Calculated properties

MoMn intermetallic in Pm$\bar{3}$m was studied in DFT (PBE), where its conventional cell volume equals 26.94 Å³ and its number of formula units Z equals 1. BaSrPbSi$_3$O$_9$ in P$\bar{1}$ was studied in r2SCAN meta-GGA, where its conventional cell volume (Z = 2) equals 457.5 Å³ and its volume per atom equals 15.25 Å³. L12 ScIr$_3$ in Pm$\bar{3}$m was studied in revPBE, where its conventional cell volume (Z = 1) equals 62.01 Å³ and its volume per atom equals 15.50 Å³. Within vdW-DF-cx, Cu2ZrBr6 in R-3 is found to have a conventional cell volume (hexagonal axes) of 717.7 Å³ and a number of formula units Z of 3. strontium tin phosphide (SrSnP) in P4/nmm was studied in r2SCAN meta-GGA, where its conventional cell volume equals 172.1 Å³ and its number of atoms in the cell equals 6. Cd$_2$Hg$_4$S$_3$Se$_3$ in P3m1 was studied in HSE06 hybrid DFT, where its conventional cell volume equals 330.9 Å³, its number of formula units Z equals 1 and its volume per atom equals 27.57 Å³. Al$_6$PAs$_3$Sb$_2$ in P$\bar{4}$m2 was studied in PET-OMat-S (machine-learned potential), where its conventional cell volume (12 atoms) equals 301.7 Å³. Within PET-OMATPES (a learned potential that was trained on r2SCAN), at its own relaxed structure and not DFT's, hausmannite (trimanganese tetraoxide) is found to have a conventional cell volume of 314.7 Å³ and a number of formula units Z of 4.